{"formula": "SiPCaYOx glass (Si:P:Ca:Y = 65:15:10:10)", "xc": "r2SCAN+rVV10", "remark": "a learned potential made the glass", "electronic dielectric constant": 2.40, "ε_s": 5.72}
{"formula": "yttrium aluminum oxide glass (Y0.81Al0.19O1.5)", "xc": "r2SCAN+rVV10", "remark": "a learned potential made the glass", "electronic dielectric constant": 3.73, "ε_s": 16.9}
{"formula": "SnZnGeOx glass (Sn:Zn:Ge = 52:28:20)", "xc": "r2SCAN+rVV10", "remark": "a learned potential made the glass", "electronic dielectric constant": 3.98, "ε_s": 13.7}
{"formula": "InSiSnZnOx glass (In:Si:Sn:Zn = 56:25:11:8)", "xc": "r2SCAN+rVV10", "remark": "a learned potential made the glass", "electronic dielectric constant": 3.72, "ε_s": 12.1}
{"formula": "Ga-Sn-In-O glass (cation ratio Ga:Sn:In = 40:40:20)", "xc": "r2SCAN+rVV10", "remark": "a learned potential made the glass", "electronic dielectric constant": 4.13, "ε_s": 13.7}
{"formula": "amorphous Hf67Mg33 oxide", "xc": "r2SCAN+rVV10", "remark": "a learned potential made the glass", "electronic dielectric constant": 3.99, "ε_s": 18.0}